First-principles data

When the MgCu2-type ZrW2(110)/cubic pyrochlore Ca2Ta2O7(110) contact is calculated with r²SCAN+rVV10 with HSE06 band edges (remark: this method failed a lab check: a barrier's change between two metals on one substrate), the Schottky barrier to the conduction band is 1.43 eV and the Schottky barrier to the valence band is 2.28 eV.
When VPt2S3Se3 [P3m1] is calculated with r²SCAN+rVV10, the net spin moment is 0.12 Bohr magnetons per atom.
We ran r²SCAN+rVV10 on MgBe4S5 [I-4] (temperature: 300) and found that its lattice thermal conductivity along the most conductive direction at 300 K (BTE, r2SCAN) is 35.18 W/m-K, its average LTC at 300 K excluding isotope scattering, from r2SCAN Boltzmann transport calculations is 35.90 W/m-K, its τ_4ph⁻¹/τ_tot⁻¹ for heat-carrying modes (r2SCAN-BTE, T = 300 K) is 4.0 %, its mean free path above which phonons carry half of the heat at 300 K (Boltzmann transport, r²SCAN) is 172.4 nm, its a-axis lattice thermal conductivity at 300 K (r2SCAN, phonon BTE) is 35.18 W/m-K and its BTE-calculated b-direction phonon thermal conductivity κph at 300 K in r2SCAN is 35.18 W/m-K.
We ran HSE06 on H2I3 [Fdd2] and found that its computed band gap with SOC is 0.00 eV.
We ran r2SCAN on Ni9Sn2Te [P4/mmm] and found that its DOS(EF) is 0.62 per eV per atom.
When NbNiIrAl [I-4m2] is calculated with r2SCAN, the mean Nb Bader volume is 12.7 Å³, the mean Ni Bader volume is 13.4 Å³, the mean Ir Bader volume is 24.6 Å³ and the mean Al Bader volume is 6.5 Å³.
When CsNaVTe3 [Cmcm] is calculated with r²SCAN+rVV10, the average spin moment ms per V site including the moments it induces is 1 μB.
When HfRe2S3Se2Te [Cm] ((001) in-plane biaxial strain of -1.6%) is calculated with rev-vdW-DF2, the strain energy Es is 6.534 meV per atom and the average in-plane stress (tensile positive) is -3.204 GPa.